Y2Cu3Zn2 (space group C2/m) / DFT (r2SCAN) / colour CIELAB (L*) 80 / colour CIELAB (a*) -1 / colour CIELAB (b*) 7 / colour CIELAB (C*) 7
K2CuBr2Cl2 (space group Cmmm) / r2SCAN+rVV10 / electron density of states mass 8.1 m_e / effective density of conduction states at 300 K 5.8e+20 per cm³ / distance to the next conduction band of its spin 2.72 eV / hole mass 2.5 m_e / hole density of states mass 6.6 m_e / effective density of valence states at 300 K 4.2e+20 per cm³
MgMnCu4 (space group F-43m) / DFT (r2SCAN) / interband ε2 (0.5 eV) 129 / interband ε2 (0.75 eV) 64 / interband ε2 (1 eV) 42 / interband ε2 (1.25 eV) 20 / interband ε2 (1.5 eV) 13 / interband ε2 (2 eV) 11
perovskite potassium magnesium hydride, positive charge carriers (holes) / r2SCAN + SOC / Seebeck coefficient at 600 K (doping 1e+18 per cm³) 662 μV/K / Seebeck coefficient at 600 K (doping 1e+19 per cm³) 464 μV/K / Seebeck coefficient at 600 K (doping 1e+20 per cm³) 270 μV/K / Seebeck coefficient at 600 K (doping 1e+21 per cm³) 108 μV/K